Calculated properties

SrMg3Si3 in Cmcm by DFT-r2SCAN => mean ε2 over 800–2500 nm (interband only, no Drude term) 8.9
Bi2In2Se5 in P-3m1 by r2SCAN+rVV10 => mean ε2 over 800–2500 nm (interband only, no Drude term) 14
Sc6NiBi2 in P-62m by DFT-r2SCAN => mean ε2 over 800–2500 nm (interband only, no Drude term) 25
Tb2PtAl6Si4 in R-3m by DFT-r2SCAN => mean ε2 over 800–2500 nm (interband only, no Drude term) 18
La3Ru2Ag in P4/mmm by DFT-r2SCAN => mean ε2 over 800–2500 nm (interband only, no Drude term) 37
NiIrGe2 in Pmc2_1 by DFT-r2SCAN => mean ε2 over 800–2500 nm (interband only, no Drude term) 25
NiRhSi in P4/nmm by DFT-r2SCAN => mean ε2 over 800–2500 nm (interband only, no Drude term) 28
NbNiAl in I4mm by DFT-r2SCAN => mean ε2 over 800–2500 nm (interband only, no Drude term) 37
Ba2InO in Cmcm by r2SCAN+rVV10 => mean ε2 over 800–2500 nm (interband only, no Drude term) 11
Ru5GeSi4 in P4/mmm by DFT-r2SCAN => mean ε2 over 800–2500 nm (interband only, no Drude term) 14
LaRh2Bi3 in Pmc2_1 by DFT-r2SCAN => mean ε2 over 800–2500 nm (interband only, no Drude term) 41
Ir3Cu in R-3m by DFT-r2SCAN => mean ε2 over 800–2500 nm (interband only, no Drude term) 82